DFT results

hexagonal Au3Bi (P6_3/mmc, #194) was studied in r²SCAN, where its absorption cross section per unit volume of a small sphere in water from 400 to 700 nm equals 14 μm²/μm³ and its absorption cross section per unit volume of a small sphere in water from 700 to 1350 nm equals 3.4 μm²/μm³. Within r²SCAN, monoclinic YCu2S3 (C2/m, #12) is found to have an absorption cross section per unit volume of a small sphere in water from 400 to 700 nm of 7.1 μm²/μm³ and an absorption cross section per unit volume of a small sphere in water from 700 to 1350 nm of 15 μm²/μm³. Within r²SCAN, tetragonal Mg2HfIn (P4/mmm, #123) is found to have an absorption cross section per unit volume of a small sphere in water from 400 to 700 nm of 16 μm²/μm³ and an absorption cross section per unit volume of a small sphere in water from 700 to 1350 nm of 5.1 μm²/μm³. Within r²SCAN, L12 Ni3Ge (Pm-3m, #221) is found to have an absorption cross section per unit volume of a small sphere in water from 400 to 700 nm of 17 μm²/μm³ and an absorption cross section per unit volume of a small sphere in water from 700 to 1350 nm of 2.1 μm²/μm³.